Computed values

formula; symmetry; case; method; remark; result
tetragonal TiO2; I41/amd, #141; diffusion of the Cl_{O}-Va_{O} complex, anatase, q = +3; HSE; The r2SCAN search in 96 sites also met a path whose top is at only about 1.5 eV; "ΔEm for 3D migration 1.87 eV; highest transition state energy for dopant hopping 1.40 eV"
ordered Si0.5Ge0.5; -; interstitial P (P_{i}) diffusion, ordered zinc-blende, q = -1; RPA+ on r2SCAN's orbitals; r2SCAN's gap at that k-point is only 0.30 eV in one structure, and the RPA is unsure at small gaps; ΔEm for three-dimensional migration 0.59 eV
SiC; -; Cl migration by the interstitial mechanism, 3C, charge -1; RPA+ on r2SCAN's orbitals; "At the lowest form or the saddle a carrier is only weakly bound, and spreads over much of the supercell; r2SCAN's gap at that k-point is only 0.35 eV in one structure, and the RPA is unsure at small gaps; this method missed its lab check"; ΔEm for three-dimensional migration 1.49 eV
hexagonal BN; P63/mmc, #194; interstitial P (P_{i}) diffusion, hexagonal, q = +1, unpaired electrons: 2; r²SCAN; -; migration energy in the (0 0 1) plane 0.11 eV
Si; -; interstitial F (F_{i}) diffusion, diamond-cubic, q = -1; r²SCAN; not checked against measurements; ΔEm for three-dimensional migration 0.61 eV
ZnSe; -; diffusion of the Ga_{Zn}-Va_{Zn} complex, zinc-blende, q = -1; r²SCAN; this method missed its lab check; ΔEm for three-dimensional migration 1.67 eV
SrTiO3; -; Cl migration by the interstitial mechanism, tetragonal, charge +1; CCSD(T) embedded in RPA+; "In earlier runs, with structures that HSE06 relaxed itself, its barrier was 1.65 eV, so r2SCAN's may not suit this or the later methods; this method missed its lab check"; ΔEm for three-dimensional migration 1.67 eV
Sc2O3; -; H migration by the interstitial mechanism, bixbyite, charge +1; CCSD(T) embedded in RPA+; this method missed its lab check; ΔEm for three-dimensional migration 0.98 eV
HfO2; -; interstitial Br (Br_{i}) diffusion, monoclinic, q = +1; RPA+ on HSE06's orbitals; this method missed its lab check; diffusion barrier in the (1 0 0) plane 1.78 eV
tetragonal ordered In0.5Ga0.5As; P-4m2, #115; interstitial Ru (Ru_{i}) diffusion, ordered zinc-blende, q = +2; r²SCAN; "At the highest saddle the closed shell isn't the lowest electronic state; If the spin changes on the way, to 2 unpaired electrons, the barrier in r2SCAN could be as low as 0.74 eV; If the spin changes on the way, to 2 unpaired electrons, the barrier in HSE06 could be as low as 0.81 eV"; "migration energy in the (0 0 1) plane 0.88 eV; activation barrier for 3D migration (upper bound) 1.28 eV"
cubic InP; F-43m, #216; diffusion of the S_{P}-Va_{P} complex, zinc-blende, q = 0; r²SCAN; -; "ΔEm for 3D migration 2.12 eV; highest transition state energy for dopant hopping 1.66 eV"
orthorhombic Lu2SrO4; Cmcm, #63; Va_{O} migration, ion charge: -2, path: the easiest; HSE06 on a learned potential's paths; -; barrier height for migration 1.30 eV
MoS2; -; Na migration by the interstitial mechanism, bulk 2H, charge +1; HSE; "r2SCAN's barrier changed by -0.16 eV from the smaller supercell to the larger, so it may not be converged in the cell's size; this method missed its lab check"; diffusion barrier in the (0 0 1) plane 1.07 eV
Si2N2O; -; interstitial Mg (Mg_{i}) diffusion, orthorhombic, q = +2; r²SCAN; this method missed its lab check; E_mig for diffusion along [0 0 1] 0.62 eV
cubic ZnS; F-43m, #216; interstitial Li (Li_{i}) diffusion, zinc-blende, q = +1; HSE; -; ΔEm for 3D migration 0.60 eV